| compound | space group | method | result |
|---|---|---|---|
| Y8AsP3Se4 | R-3m | r²SCAN | resistivity times mean free path along worst axis 27.5 ×10⁻¹⁶ Ω m² |
| Ti3Pt7 | C2/m | r²SCAN | resistivity times mean free path along worst axis 67.6 ×10⁻¹⁶ Ω m² |
| AuAgSc3 | Cmcm | r²SCAN | resistivity times mean free path along worst axis 53.6 ×10⁻¹⁶ Ω m² |
| CuPt5Pd2 | I4/mmm | r²SCAN | resistivity times mean free path along worst axis 9.87 ×10⁻¹⁶ Ω m² |
| Ta3Au | P4/mmm | r²SCAN | resistivity times mean free path along worst axis 9.72 ×10⁻¹⁶ Ω m² |
| RuCrSb6 | C2/m | r2SCAN+rVV10 | resistivity times mean free path along worst axis 59.4 ×10⁻¹⁶ Ω m²; spin polarisation of current -2 % |
| La4SbNSe2 | Cmcm | r2SCAN+rVV10 | resistivity times mean free path along worst axis 68.1 ×10⁻¹⁶ Ω m² |
| Pd3Rh2V3 | Immm | r²SCAN | resistivity times mean free path along worst axis 27.9 ×10⁻¹⁶ Ω m² |
| In3CoY3Ge2 | P-62m | r²SCAN | resistivity times mean free path along worst axis 39.4 ×10⁻¹⁶ Ω m² |
| Ga4AuPtY2 | Amm2 | r²SCAN | resistivity times mean free path along worst axis 38.5 ×10⁻¹⁶ Ω m² |
| Pd5Ti3 | P4/mmm | r²SCAN | resistivity times mean free path along worst axis 32.2 ×10⁻¹⁶ Ω m² |
| Zr6FeCo | Amm2 | r²SCAN | resistivity times mean free path along worst axis 42.9 ×10⁻¹⁶ Ω m² |
| ZnAu | P2/m | r²SCAN | resistivity times mean free path along worst axis 9.26 ×10⁻¹⁶ Ω m² |
| AgPd2Ni | P4/mmm | r²SCAN | resistivity times mean free path along worst axis 19.5 ×10⁻¹⁶ Ω m² |
| OsNiLa | Imma | r²SCAN | resistivity times mean free path along worst axis 22.2 ×10⁻¹⁶ Ω m²; spin polarisation of current 1 % |
| Fe2USi2 | I4/mmm | r²SCAN | resistivity times mean free path along worst axis 21.0 ×10⁻¹⁶ Ω m²; spin polarisation of current 73 % |
| AlZn2AuBa | Imm2 | r²SCAN | resistivity times mean free path along worst axis 21.9 ×10⁻¹⁶ Ω m² |
| RhCoW2 | I4/mmm | r²SCAN | resistivity times mean free path along worst axis 15.7 ×10⁻¹⁶ Ω m² |
| Sr2MnRh3Sb4 | P-4m2 | r²SCAN | resistivity times mean free path along worst axis 86.8 ×10⁻¹⁶ Ω m² |
| Fe4Si | I4/m | r²SCAN | resistivity times mean free path along worst axis 10.6 ×10⁻¹⁶ Ω m²; spin polarisation of current 80 % |
| La2Ni3PtGe4 | P-4m2 | r²SCAN | resistivity times mean free path along worst axis 22.4 ×10⁻¹⁶ Ω m²; spin polarisation of current 19 % |
| Pt2PdSr8 | C2/m | r²SCAN | resistivity times mean free path along worst axis 50.3 ×10⁻¹⁶ Ω m² |
| Sn4Ti6Hf | R-3m | r²SCAN | resistivity times mean free path along worst axis 93.0 ×10⁻¹⁶ Ω m² |
| Re4PrSi2 | Cmmm | r²SCAN | resistivity times mean free path along worst axis 34.2 ×10⁻¹⁶ Ω m² |